Simulation summary

compound & symmetry & theory & remark & result \\
\hline
InBN2 & P3m1 & rev-vdW-DF2 & - & unit cell volume 126.6 Å³; number of formula units Z 3 \\
TiNi3 & Pmmn & r2SCAN & - & volume of the unit cell 91.69 Å³; number of atoms in the cell 8 \\
BaAg2Bi2 & P4/nmm & r2SCAN & - & cell volume (Z = 2) 294.3 Å³ \\
ScAlO$_{3}$ (scandium orthoaluminate) & I4/mcm, No. 140 & r2SCAN & - & volume of the unit cell 186.7 Å³; number of formula units Z 4; volume per atom 9.336 Å³ \\
PdBrCl3 & P1 & r2SCAN+rVV10 & - & cell volume 249.3 Å³; number of atoms in the cell 10; volume per atom 24.93 Å³ \\
TlSbGe$_{2}$N$_{4}$ & I$\bar{4}$, No. 82 & PET-MAD-S 1.6 (machine-learned potential) & - & cell volume (16 atoms) 234.8 Å³ \\
Ge$_{3}$Ga$_{2}$Te$_{6}$ & R3m, No. 160 & vdW-DF-cx & - & unit cell volume (hexagonal axes, Z = 3) 910.8 Å³ \\
Yb$_{3}$SnO & Pm$\bar{3}$m, No. 221 & PBEsol & doubtful & cell volume V (Z = 1) 101.1 Å³; volume per atom 20.22 Å³ \\